Computed values

Formula & Symmetry & System & Functional & Remark & Result \\
\hline
trigonal Mg2Al2Se5 & P-3m1, no. 164 & antisite Mg on the Al sublattice & DD-RSH-CAM & further charges may be stable & acceptor ionization energy (−1/0) 0.56 eV; (−1/0) level's depth below the conduction band minimum 2.14 eV \\
monoclinic C6H3Cl2OTl & P2_1/c, no. 14 & N substituting for O & HSE06 & further charges may be stable & acceptor ionization energy (−1/0) 1.65 eV; (−1/0) level's depth below the conduction band minimum 2.14 eV \\
monoclinic ordered CuGaSe1.5S0.5 & C2, no. 5 & Mg substituting for Ga & r2SCAN with HSE06 band edges & - & acceptor ionization energy (−1/0) 0.05 eV; (−1/0) level's depth below the conduction band minimum 1.49 eV \\
orthorhombic Li(NH3)BH4 & Pnma, no. 62 & H monovacancy, 4c site (0.26, 0.25, 0.95) & HSE06 & - & (0/+1) level relative to the valence band maximum 4.72 eV; donor ionization energy (0/+1) 2.66 eV; acceptor ionization energy (−1/0) 5.70 eV; (−1/0) level's depth below the conduction band minimum 1.68 eV \\
monoclinic ordered TiRhSb0.5As0.5 & Pm, no. 6 & Ge substituting for As, crystallographic site 1a located at 0.25, 0, 0.24 & r2SCAN with HSE06 band edges & - & acceptor ionization energy (−1/0) 0.02 eV; (−1/0) level's depth below the conduction band minimum 1.48 eV \\
rhombohedral Mg3TeO6 & R-3, no. 148 & O monovacancy, 18f site at (0.03, 0.2, 0.4) & DD-RSH-CAM & further charges may be stable & (+1/+2) level relative to the valence band maximum 3.89 eV; (+1/+2) level's depth below the conduction band minimum 3.34 eV; (0/+1) level relative to the valence band maximum 4.05 eV; donor ionization energy (0/+1) 3.18 eV \\
wurtzite ZnTe & - & interstitial H atom & HSE06 & - & (−1/+1) level relative to the valence band maximum 1.02 eV; (−1/+1) level's depth below the conduction band minimum 1.33 eV \\
MgHg2CdTe4 & I-42m & La on Hg's site & HSE06 & - & (0/+1) level relative to the valence band maximum 1.11 eV; donor ionization energy (0/+1) 0.00 eV \\
alpha-Zn2V2O7 & C2/c, no. 15 & antisite vanadium on the Zn sublattice & r2SCAN with HSE06 band edges & - & (+2/+3) level relative to the valence band maximum 1.00 eV; (+2/+3) level's depth below the conduction band minimum 3.04 eV; (+1/+2) level relative to the valence band maximum 2.05 eV; (+1/+2) level's depth below the conduction band minimum 1.98 eV; (0/+1) level relative to the valence band maximum 3.12 eV \\
orthorhombic GeAsSe & Pnna, no. 52 & As monovacancy & HSE06 & - & (−2/−1) level relative to the valence band maximum 2.16 eV; (−2/−1) level's depth below the conduction band minimum 0.15 eV; (−3/−2) level relative to the valence band maximum 2.25 eV; (−3/−2) level's depth below the conduction band minimum 0.06 eV \\
α-Ga4GeO8 & - & Ge interstitial & DD-RSH-CAM & further charges may be stable & (+2/+4) level relative to the valence band maximum 3.46 eV; (+2/+4) level's depth below the conduction band minimum 2.49 eV; (0/+2) level relative to the valence band maximum 4.93 eV; (0/+2) level's depth below the conduction band minimum 1.02 eV \\
CdSbP & C2 & Se on P's site & r2SCAN+rVV10 with HSE06 band edges & - & (0/+1) level relative to the valence band maximum 0.70 eV; donor ionization energy (0/+1) 0.01 eV \\
BeSiP2 & I-42d & Fe on Be's site & r2SCAN with HSE06 band edges & - & (0/+1) level relative to the valence band maximum 0.46 eV; donor ionization energy (0/+1) 1.41 eV; acceptor ionization energy (−1/0) 1.47 eV; (−1/0) level's depth below the conduction band minimum 0.40 eV \\
orthorhombic BeGeN2 & Pna2_1, no. 33 & Ge monovacancy & HSE06 & further charges may be stable & (+3/+4) level relative to the valence band maximum 0.38 eV; (+3/+4) level's depth below the conduction band minimum 4.65 eV; (+2/+3) level relative to the valence band maximum 0.60 eV; (+2/+3) level's depth below the conduction band minimum 4.43 eV; (+1/+2) level relative to the valence band maximum 1.29 eV; (+1/+2) level's depth below the conduction band minimum 3.74 eV \\
orthorhombic Mg3MoN4 & Pmn2_1, no. 31 & antisite Mo on the Mg sublattice, Wyckoff 4b, (x, y, z) = (0.25, 0.33, 0.5) & r2SCAN with HSE06 band edges & - & (0/+1) level relative to the valence band maximum 2.98 eV; donor ionization energy (0/+1) 1.27 eV; acceptor ionization energy (−1/0) 3.82 eV; (−1/0) level's depth below the conduction band minimum 0.44 eV \\
tetragonal SiSe2 & I-42d, no. 122 & As substituting for Si & r2SCAN+rVV10 with HSE06 band edges & further charges may be stable & (0/+1) level relative to the valence band maximum 1.23 eV; donor ionization energy (0/+1) 2.05 eV; acceptor ionization energy (−1/0) 1.58 eV; (−1/0) level's depth below the conduction band minimum 1.70 eV; (−3/−1) level relative to the valence band maximum 3.24 eV; (−3/−1) level's depth below the conduction band minimum 0.03 eV \\
2H-AlN & - & Y-Zr pair (Y(Al)–Zr(Al)) & PBE0 & - & (0/+1) level relative to the valence band maximum 4.73 eV; acceptor ionization energy (−1/0) 5.34 eV \\
B4 ZnO & - & Sn-H pair (Sn(Zn)–H(i)) & PBE0 & Sn_Zn–H_i(+3) is lower with its parts further apart & (+1/+3) level relative to the valence band maximum 1.83 eV \\
α-Mg2V2O7 & P21/c & interstitial H & HSE06 & - & (0/+1) level relative to the valence band maximum 2.47 eV; donor ionization energy (0/+1) 2.31 eV \\
triclinic C3H12NNaO8P2 & P-1, no. 2 & F substituting for O, site multiplicity 2, Wyckoff letter i, coordinates 0.36, 0.3, 0.97 & HSE06 & - & (−1/+1) level relative to the valence band maximum 3.40 eV; (−1/+1) level's depth below the conduction band minimum 3.27 eV \\
La2MgGeO6 & R-3 & Al on Mg's site & r2SCAN with HSE06 band edges & further charges may be stable & (−1/+1) level relative to the valence band maximum 5.29 eV; (−1/+1) level's depth below the conduction band minimum 0.70 eV \\
B1 MgO & - & Mn substituting for Mg & HSE06 & - & (+1/+2) level relative to the valence band maximum 1.56 eV; (+1/+2) level's depth below the conduction band minimum 4.98 eV; (0/+1) level relative to the valence band maximum 2.57 eV; donor ionization energy (0/+1) 3.97 eV \\
rhombohedral CaSc2TiO6 & R3, no. 146 & Nb substituting for Ti & HSE06 & - & (0/+1) level relative to the valence band maximum 4.22 eV; donor ionization energy (0/+1) 0.98 eV \\
hexagonal Mg2Ti3O8 & P6_3mc, no. 186 & Ti monovacancy & r2SCAN with HSE06 band edges & - & acceptor ionization energy (−1/0) 1.82 eV; (−1/0) level's depth below the conduction band minimum 2.57 eV; (−4/−3) level relative to the valence band maximum 2.12 eV; (−4/−3) level's depth below the conduction band minimum 2.27 eV \\
monoclinic ErMoO4F & P2_1/c, no. 14 & antisite O on the F sublattice & r2SCAN with HSE06 band edges & 4f levels left out & acceptor ionization energy (−1/0) 2.22 eV; (−1/0) level's depth below the conduction band minimum 3.02 eV \\
pyrite-type SnO2 & - & Sn monovacancy & HSE06 & further charges may be stable & (−2/0) level relative to the valence band maximum 1.99 eV; (−2/0) level's depth below the conduction band minimum 0.57 eV; (−4/−2) level relative to the valence band maximum 2.19 eV; (−4/−2) level's depth below the conduction band minimum 0.38 eV \\
La4Bi2O9 & P1 & Mg on La's site, site 1a at 0 0 0 & HSE06 & further charges may be stable & acceptor ionization energy (−1/0) 0.83 eV; (−1/0) level's depth below the conduction band minimum 2.78 eV \\
monoclinic GeSi2O6 & C2/c, no. 15 & O monovacancy, 8f site at (0.11, 0.12, 0.55) & HSE06 & further charges may be stable & (0/+2) level relative to the valence band maximum 2.28 eV; (0/+2) level's depth below the conduction band minimum 4.35 eV \\
β-Si3N4 & P63/m & C on Si's site next to a vacancy of N & PBE0 & C_Si–v_N(-3) can rearrange into a lower defect; C_Si–v_N can rearrange into a lower defect & (−3/−2) level relative to the valence band maximum 5.15 eV \\
NdGa3(BO3)4 & R32 & Ga on Nd's site & DD-RSH-CAM & 4f levels left out & (−2/0) level relative to the valence band maximum 5.42 eV; (−2/0) level's depth below the conduction band minimum 3.12 eV \\
trigonal ordered MoSe0.5S1.5 & P3m1, no. 156 & Mo monovacancy, Wyckoff site 1b, x = 1/3, y = 2/3, z = 0.49 & r2SCAN+rVV10 with HSE06 band edges & - & (0/+1) level relative to the valence band maximum 0.05 eV; donor ionization energy (0/+1) 1.12 eV; acceptor ionization energy (−1/0) 0.57 eV; (−1/0) level's depth below the conduction band minimum 0.60 eV; (−2/−1) level relative to the valence band maximum 1.05 eV; (−2/−1) level's depth below the conduction band minimum 0.12 eV \\
orthorhombic BaSi2O5 & - & Ba monovacancy & HSE06 & - & (−2/−1) level relative to the valence band maximum 1.43 eV; (−2/−1) level's depth below the conduction band minimum 5.18 eV \\